With DFT-r2SCAN, we obtain for BaSiO3 in C2/c a mean electron mass of 0.48 electron masses.
With r2SCAN+rVV10, we obtain for MnRhTe4 in #10 (remark: metallic, and in good metals electrons carry most of the heat) a bulk over shear modulus of 2.39, a longitudinal sound speed of 3.09 km/s, a transverse sound speed of 1.60 km/s, a mean sound speed of 1.79 km/s, a Debye temperature of 182 K and a minimum lattice thermal conductivity of 0.41 W/(m K).
With DFT-r2SCAN, we obtain for Sr2Pt5Zn5 in #47 an absorption of a small sphere in water (400 to 700 nm) of 24 μm²/μm³ and an absorption of a small sphere in water (700 to 1350 nm) of 5.4 μm²/μm³.
Measurements on RbN3 (I4/mcm) find a formation enthalpy of -0.29 kJ/mol. With RPA@r2SCAN, we obtain for RbN3 in #123 an energy of formation of 0.00 eV per atom.
With r2SCAN+rVV10 shifted to the HSE06 gap, we obtain for InTi4Te8 in #160 a calculated onset above band gap of 0.10 eV, an onset of direct absorption at 10 per μm of 0.93 eV, a direct absorption at 589 nm of 31 per μm and an efficiency of an ideal solar cell 0.5 μm thick by direct absorption of 20.5 %.
With DFT-HSE06, we obtain for the (V_B + V_As) complex in cubic BAs in #216 (remark: v_As–v_B can rearrange into a lower defect; v_As(-1) can rearrange into a lower defect) a binding energy (positive if they attract) (v_As(-1) + v_B(-2) → v_As–v_B(-3)) of 1.87 eV.
Calculations on BaSr2GaO in #123 with r2SCAN+rVV10 yield a mean Bader charge (Ba) of 1.10 e, a mean Bader charge (Sr) of 1.29 e, a mean Bader charge (Ga) of -2.14 e and a mean Bader charge (O) of -1.54 e.
Calculations on Mg_Li in Li6Ho(BO3)3 in #14 (Wyck. 4e, frac. coords 0.22 0.21 0.87, defect's lowest-energy growth limit) with r2SCAN with HSE06 band edges yield a formation energy with Fermi level in mid gap of -0.14 eV.